First-principles data

1. AuCu3-type ScIn3 (Pm-3m): r2SCAN meta-GGA highest phonon energy 24 meV